[r²SCAN with hybrid band edges] a-Mg0.6Be0.4O on GaN (remark: a learned potential made the glass): valence-band edge of GaN above that of Mg0.6Be0.4O = 1.748 eV
[r2SCAN] Au6Zn12Sn in R-3m: EFG V_zz (Sn) = -24.6 ×10²¹ V/m², asymmetry parameter of the electric field gradient at Sn = 0.00
[r2SCAN] Zn2Ga in I4/mmm: EFG V_zz (Zn) = -6.60 ×10²¹ V/m², asymmetry parameter of the electric field gradient at Zn = 0.00, abs(C_Q) for Zn = 19.5 MHz, highest ν_NQR(Zn) = 5.84 MHz, EFG V_zz (Ga) = -10.7 ×10²¹ V/m², asymmetry parameter of the electric field gradient at Ga = 0.00
[r2SCAN] MgPd2Zn in P4/mmm, P4/mmm order with 33% unlike pairs: calculated density = 8.510 g/cm^3, mean distance to the closest neighbouring atom = 2.654 Å
[HSE06] 4H-silicon carbide, Sc_{Si}-Ti_{Si} pair: transition level ε(-/0) measured from the VBM = 0.43 eV, transition level ε(-/0) measured down from the CBM = 2.71 eV
[HSE06] Cs2Mg2Te2Se in C2/m: theoretical energy gap = 3.26 eV
[r2SCAN] LaPt2GaSi in P4/nmm: NN Pt–Si separation = 2.39 Å, NN Pt–Ga separation = 2.59 Å, NN La–Pt separation = 3.23 Å
[HSE06] Ir3Zn4 in R-3m: theoretical energy gap = 0.00 eV
[r2SCAN] La8IrAl2 in C2/m, 193Ir Mössbauer spectrum: isomer shift (IS) at the Ir site relative to Ir metal = 2.55 mm/s
[r²SCAN+rVV10 shifted to the HSE06 gap] Ba3AlS4Cl in Pnma: static index of refraction (electronic only) = 2.09, clamped-ion dielectric permittivity ε(∞) = 4.38, n at 589 nm = 2.16, birefringence Δn at long wavelengths = 0.036, 589 nm birefringence = 0.040, constringence = 23
[r2SCAN] Pu3SnC in Pm-3m: 6d-projected electron count per Pu site in the occupied bands = 2.1, 5f-projected electron count per Pu site in the occupied bands = 5.3, occupied Pu 5f band centre relative to E_F = -1.28 eV, 5s-projected electron count per Sn site in the occupied bands = 1.1, occupied Sn 5s band centre relative to E_F = -7.33 eV, 5p-projected electron count per Sn site in the occupied bands = 2.6
[r²SCAN+rVV10] TiSi2(111) (Fddd) with a Mo2N(101) (I4_1/amd) overlayer, fit 2: interface separation energy = 4.95 J/m², minimum atom–atom distance between film and substrate = 2.45 Å, contact potential difference Φ(Mo2N) − Φ(TiSi2) = -0.291 eV
[r²SCAN+rVV10] Fm-3m Pt(110) on Ia-3 Pr2O3(110) (remark: this method failed a lab check: work of separation): interface separation energy = 2.14 J/m²
[r2SCAN] HfTcCoSn in F-43m: absolute value of the spin moment μ_S at the Co site (SOC included) = 0.67 μ_B
[r2SCAN] Na4NpO4(OH)3·2H2O in P-1: static dielectric constant κ = 5.6
[r²SCAN+rVV10] AgCuGe2Te4 in Fmm2: absorptive part of the interband relative permittivity at 3 eV = 11, absorptive part of the interband relative permittivity at 5 eV = 9.6